Calculated properties

Within DFT-r2SCAN, rhombohedral MnFeVTe<sub>3</sub> [R3m] is found to have a magnetic moment of 0.00 μB per formula unit.
Within BEEF-vdW, tetragonal lithium gadolinium fluoride [I4<sub>1</sub>/a] (remark: in its own antiferromagnetic order) is found to have a magnetic moment of 0.00 μB/formula unit.
Within DFT-HSE06, trigonal MgCd<sub>2</sub>CoO<sub>4</sub> [P3m1] (remark: not the ground state) is found to have a total magnetic moment per formula unit of 3.00 Bohr magnetons.
Within DFT-PBEsol, tetragonal rubidium tetrafluoroferrate(III) [P4/mmm] is found to have a magnetic moment per formula unit of 0.00 μB.